{"compound": "CoCu₅", "space_group": "P2/m", "method": "EAM (force field)", "unit cell volume (6 atoms) [Å³]": 70.28}
{"compound": "AlCo₂Cu₂", "space_group": "Imm2", "method": "GGA-PBEsol", "unit cell volume (Z = 2) [Å³]": 114.3, "volume per atom [Å³]": 11.43}
{"compound": "BGa₇Ta₂W₄", "space_group": "C2", "method": "r²SCAN", "unit cell volume (28 atoms) [Å³]": 418.4, "volume per atom [Å³]": 14.94}
{"compound": "Na4GaBr5", "space_group": "I4/m", "method": "r2SCAN0", "unit cell volume [Å³]": 546.3, "number of formula units Z": 2}
{"compound": "AgCuI₄Zn", "space_group": "I-4", "method": "r²SCAN", "unit cell volume [Å³]": 473.6, "number of atoms in the cell": 14}
{"compound": "MoSi₈Ti₄W₃", "space_group": "Pm", "method": "MACE-MPA-0 (machine-learned potential)", "remark": "doubtful: it relaxed to a cell whose proportions differ from the given one's by over 8%", "unit cell volume [Å³]": 229.1, "number of formula units Z": 1}
{"compound": "AuInO₄Zn₂", "space_group": "R3m", "method": "r²SCAN", "unit cell volume (hexagonal axes) [Å³]": 317.0, "number of atoms in the cell": 24}
{"compound": "CuK₂RbSe₂", "space_group": "I4/mmm", "method": "SCAN+rVV10", "unit cell volume (Z = 2) [Å³]": 445.6}
{"compound": "Li₃MgPd₁₈Re₂", "space_group": "I4mm", "method": "GGA-PBEsol", "unit cell volume (Z = 2) [Å³]": 686.4}
{"compound": "MgRu₃Ta₈", "space_group": "P4/mmm", "method": "BEEF-vdW", "unit cell volume [Å³]": 207.8, "number of formula units Z": 1, "volume per atom [Å³]": 17.31}
{"compound": "Cr₃Fe₂O₁₂", "space_group": "P2₁/c", "method": "HISS", "remark": "not the ground state", "unit cell volume (Z = 4) [Å³]": 995.4}
{"compound": "BaPdSn", "space_group": "P213", "method": "GGA-PBEsol", "unit cell volume (12 atoms) [Å³]": 354.7, "volume per atom [Å³]": 29.55}
{"compound": "AuSnSr₂", "space_group": "Amm2", "method": "mBEEF", "unit cell volume [Å³]": 264.8, "number of formula units Z": 2}
{"compound": "Pd₂Sb₂YZr", "space_group": "P-3m1", "method": "GGA-PBEsol", "unit cell volume [Å³]": 123.2, "number of atoms in the cell": 6}
{"compound": "C₄Si₃Ti", "space_group": "Amm2", "method": "r²SCAN", "unit cell volume (Z = 2) [Å³]": 176.4, "volume per atom [Å³]": 11.03}
{"compound": "Si3As16", "space_group": "I-42d", "method": "r²SCAN", "unit cell volume [Å³]": 3828, "number of atoms in the cell": 76, "volume per atom [Å³]": 50.37}
{"compound": "MgPb₂SSe₂", "space_group": "Imm2", "method": "r²SCAN", "unit cell volume (Z = 2) [Å³]": 307.3}
{"compound": "CsMgCuSe2", "space_group": "Cmme", "method": "r²SCAN", "unit cell volume [Å³]": 579.5, "number of atoms in the cell": 20}
{"compound": "CaCl₃In", "space_group": "Cmcm", "method": "vdW-DF-cx", "unit cell volume [Å³]": 551.6, "number of formula units Z": 4}
{"compound": "Cu₂LiO₉Sr₆", "space_group": "Immm", "method": "r2SCAN+U", "unit cell volume [Å³]": 519.5, "number of atoms in the cell": 36, "volume per atom [Å³]": 14.43}
{"compound": "cubic PbZrO3", "space_group": "Pm-3m", "method": "HSE", "unit cell volume (Z = 1) [Å³]": 71.40}
{"compound": "Ga₈SSe₂Te₅", "space_group": "Pm", "method": "r2SCAN+D3(BJ)", "unit cell volume [Å³]": 447.5, "number of formula units Z": 1}
{"compound": "CoIrNbSi₂", "space_group": "I-4m2", "method": "TM", "unit cell volume [Å³]": 137.2, "number of formula units Z": 2, "volume per atom [Å³]": 13.72}
{"compound": "Hf₁₃Mo₃N₁₆", "space_group": "R3m", "method": "r²SCAN", "unit cell volume (hexagonal axes) [Å³]": 1090, "number of formula units Z": 3, "volume per atom [Å³]": 11.35}
{"compound": "BPd₂", "space_group": "Pnnm", "method": "GGA-PBEsol", "unit cell volume (Z = 2) [Å³]": 74.44}
{"compound": "BeF₄Li₂", "space_group": "I-42m", "method": "SevenNet-0 (machine-learned potential)", "unit cell volume (Z = 2) [Å³]": 159.4}
{"compound": "CoMnNi₆", "space_group": "P4/mmm", "method": "GGA-PBE", "unit cell volume [Å³]": 89.42, "number of formula units Z": 1}
{"compound": "AlPd₇", "space_group": "I4/mmm", "method": "MACE-MPA-0 (machine-learned potential)", "unit cell volume (16 atoms) [Å³]": 242.9}
{"compound": "NbPb₂Ru₃V", "space_group": "R3m", "method": "r²SCAN", "unit cell volume (hexagonal axes, 21 atoms) [Å³]": 370.0, "volume per atom [Å³]": 17.62}
{"compound": "strontium trisulfide (SrS₃)", "space_group": "Aea2", "method": "r²SCAN", "unit cell volume (Z = 4) [Å³]": 403.0, "volume per atom [Å³]": 25.19}
{"compound": "Hg₃SSe₂TeZn", "space_group": "Amm2", "method": "LDA", "unit cell volume [Å³]": 426.8, "number of formula units Z": 2}
{"compound": "OSSr₂", "space_group": "R-3m", "method": "SevenNet-0 (machine-learned potential)", "unit cell volume (hexagonal axes, Z = 3) [Å³]": 271.9, "volume per atom [Å³]": 22.66}